Q: What does DFT-r2SCAN give for Zr₅Ru₄Ga (space group P4/mmm)?
A: The ε2 at 0.5 eV excluding the intraband (Drude) term is 78, the ε2 at 0.75 eV excluding the intraband (Drude) term is 58, the ε2 at 1 eV excluding the intraband (Drude) term is 39, the ε2 at 1.25 eV excluding the intraband (Drude) term is 30, the ε2 at 1.5 eV excluding the intraband (Drude) term is 31 and the ε2 at 2 eV excluding the intraband (Drude) term is 26.

Q: What does DFT-r2SCAN give for Ag₂CdGeO₄ (space group I4̄)?
A: The ε2 at 3 eV excluding the intraband (Drude) term is 2.0 and the ε2 at 5 eV excluding the intraband (Drude) term is 2.8.

Task: estimate the DFT-r2SCAN result for V2MnB2 (space group Immm).
Answer: ε2 at 3 eV excluding the intraband (Drude) term 21 and ε2 at 5 eV excluding the intraband (Drude) term 11

Task: estimate the DFT-r2SCAN result for Ca₈Rh₂Sn (space group C2/m).
Answer: ε2 at 0.5 eV excluding the intraband (Drude) term 48, ε2 at 0.75 eV excluding the intraband (Drude) term 28, ε2 at 1 eV excluding the intraband (Drude) term 19, ε2 at 1.25 eV excluding the intraband (Drude) term 23, ε2 at 1.5 eV excluding the intraband (Drude) term 17 and ε2 at 2 eV excluding the intraband (Drude) term 13

Task: estimate the DFT-r2SCAN result for VPd4Al (space group P4/mmm).
Answer: ε2 at 3 eV excluding the intraband (Drude) term 13 and ε2 at 5 eV excluding the intraband (Drude) term 5.6

Task: estimate the DFT-r2SCAN result for Ru₂Ir₃ (space group P2₁/m).
Answer: ε2 at 3 eV excluding the intraband (Drude) term 28 and ε2 at 5 eV excluding the intraband (Drude) term 8.3

Task: estimate the DFT-r2SCAN result for TaMo₄ (space group I4/mmm).
Answer: ε2 at 0.5 eV excluding the intraband (Drude) term 51, ε2 at 0.75 eV excluding the intraband (Drude) term 79, ε2 at 1 eV excluding the intraband (Drude) term 36, ε2 at 1.25 eV excluding the intraband (Drude) term 34, ε2 at 1.5 eV excluding the intraband (Drude) term 36 and ε2 at 2 eV excluding the intraband (Drude) term 30

Task: estimate the DFT-r2SCAN result for Zn₃In₅ (space group Cmmm).
Answer: ε2 at 0.5 eV excluding the intraband (Drude) term 138, ε2 at 0.75 eV excluding the intraband (Drude) term 80, ε2 at 1 eV excluding the intraband (Drude) term 51, ε2 at 1.25 eV excluding the intraband (Drude) term 30, ε2 at 1.5 eV excluding the intraband (Drude) term 23 and ε2 at 2 eV excluding the intraband (Drude) term 14

Q: What does DFT-r2SCAN give for Hf₂RuB₂ (space group P4/mbm)?
A: The ε2 at 0.5 eV excluding the intraband (Drude) term is 31, the ε2 at 0.75 eV excluding the intraband (Drude) term is 27, the ε2 at 1 eV excluding the intraband (Drude) term is 22, the ε2 at 1.25 eV excluding the intraband (Drude) term is 24, the ε2 at 1.5 eV excluding the intraband (Drude) term is 26 and the ε2 at 2 eV excluding the intraband (Drude) term is 20.

Q: What does DFT-r2SCAN give for Hf₄MoZn₃ (space group P4/mmm)?
A: The ε2 at 0.5 eV excluding the intraband (Drude) term is 64, the ε2 at 0.75 eV excluding the intraband (Drude) term is 36, the ε2 at 1 eV excluding the intraband (Drude) term is 23, the ε2 at 1.25 eV excluding the intraband (Drude) term is 28, the ε2 at 1.5 eV excluding the intraband (Drude) term is 22 and the ε2 at 2 eV excluding the intraband (Drude) term is 21.

Task: estimate the DFT-r2SCAN result for Rh₃Ir (space group Cmmm).
Answer: ε2 at 3 eV excluding the intraband (Drude) term 16 and ε2 at 5 eV excluding the intraband (Drude) term 3.8

Task: estimate the DFT-r2SCAN result for ScMgZn₁₁ (space group C2/m).
Answer: ε2 at 0.5 eV excluding the intraband (Drude) term 79, ε2 at 0.75 eV excluding the intraband (Drude) term 63, ε2 at 1 eV excluding the intraband (Drude) term 53, ε2 at 1.25 eV excluding the intraband (Drude) term 35, ε2 at 1.5 eV excluding the intraband (Drude) term 34 and ε2 at 2 eV excluding the intraband (Drude) term 41

Task: estimate the DFT-r2SCAN result for TaPd₅Al₄ (space group P4/mmm).
Answer: ε2 at 3 eV excluding the intraband (Drude) term 7.5 and ε2 at 5 eV excluding the intraband (Drude) term 7.1

Task: estimate the r2SCAN+rVV10 result for SrLaBi (space group I4/mmm).
Answer: ε2 at 0.5 eV excluding the intraband (Drude) term 15, ε2 at 0.75 eV excluding the intraband (Drude) term 12, ε2 at 1 eV excluding the intraband (Drude) term 11, ε2 at 1.25 eV excluding the intraband (Drude) term 6.7, ε2 at 1.5 eV excluding the intraband (Drude) term 6.7 and ε2 at 2 eV excluding the intraband (Drude) term 8.6

Task: estimate the DFT-r2SCAN result for CaRhAu (space group Imma).
Answer: ε2 at 0.5 eV excluding the intraband (Drude) term 67, ε2 at 0.75 eV excluding the intraband (Drude) term 41, ε2 at 1 eV excluding the intraband (Drude) term 39, ε2 at 1.25 eV excluding the intraband (Drude) term 36, ε2 at 1.5 eV excluding the intraband (Drude) term 26 and ε2 at 2 eV excluding the intraband (Drude) term 18

Task: estimate the DFT-r2SCAN result for HfTi₃CN₃ (space group Pm3̄m).
Answer: ε2 at 3 eV excluding the intraband (Drude) term 5.1 and ε2 at 5 eV excluding the intraband (Drude) term 8.5